DFT results

monoclinic Li4MgIn2GeTe2S6 (P2) by r²SCAN+rVV10 => unit cell volume (16 atoms) 376.2 Å³, volume per atom 23.51 Å³
orthorhombic Gd2MnFeC4 (Amm2) by DFT-r2SCAN => cell volume V 205.4 Å³, number of formula units Z 2
monoclinic ReWS2Se2 (Pm) by PBE+D3(BJ) => conventional cell volume 109.2 Å³, number of formula units Z 1
tetragonal CdMn4P4S (I4/mmm) by DFT-PBEsol => volume of the conventional unit cell 335.9 Å³, number of atoms in the cell 20